C₈H₁₂O₂ (P2₁)
functional: r²SCAN+rVV10
modulus of elasticity in shear: 6.1 GPa
modulus of elasticity in tension: 15.7 GPa
negative ratio of transverse to axial strain: 0.30
density: 1.32 g/cc
bulk modulus B: 12.1 GPa
universal anisotropy factor A_U: 4.5

V7O9 (R3c)
functional: r²SCAN+U
modulus of elasticity in shear: 80 GPa
modulus of elasticity in tension: 208 GPa

MoN₂F₅ (Immm)
functional: r²SCAN+U+rVV10
modulus of elasticity in shear: 10.5 GPa
modulus of elasticity in tension: 26.3 GPa
negative ratio of transverse to axial strain: 0.26
density: 2.83 g/cc
bulk modulus B: 9.9 GPa
universal anisotropy factor A_U: 15

CaY₂In₂ (P4/mbm)
functional: DFT (r2SCAN)
modulus of elasticity in shear: 28.9 GPa
modulus of elasticity in tension: 73.0 GPa
negative ratio of transverse to axial strain: 0.27
density: 5.05 g/cc
bulk modulus B: 51.6 GPa
universal anisotropy factor A_U: 2.2